compound, space group, case, functional, harmonic heat capacity at 298 K by a learned potential [J/(mol K)]
Ag2MnGeSe4, "I-4, No. 82", -, "a learned potential, harmonic, at constant volume, without any electrons' part, on a structure that the potential relaxed and DFT didn't", 189.6
Ta2W2B, "Cmcm, No. 63", -, "a learned potential, harmonic, at constant volume, on a structure that the potential relaxed and DFT didn't", 108.0
GeReS3, "P21/c, No. 14", element: Ge, "a learned potential, harmonic, at constant volume, without any electrons' part, on a structure that the potential relaxed and DFT didn't", 109.0
Ca24Sn3TeO32, "Pm-3m, No. 221", -, "a learned potential, harmonic, at constant volume, without any electrons' part, on a structure that the potential relaxed and DFT didn't", 1224
Ta2Al4C5, "R-3m, No. 166", -, "a learned potential, harmonic, at constant volume, without any electrons' part, on a structure that the potential relaxed and DFT didn't", 185
Sr3VSb3, C2/m, -, "PET-OMat, harmonic, at constant volume, on a structure that the potential relaxed and DFT didn't", 170.1
Na5Mn2ScF12, "P-1, No. 2", -, "a learned potential, harmonic, at constant volume, on a structure that the potential relaxed and DFT didn't", 438
Pd3Se2, "R32, No. 155", -, "a learned potential, harmonic, at constant volume, without any electrons' part, on a structure that the potential relaxed and DFT didn't", 119.0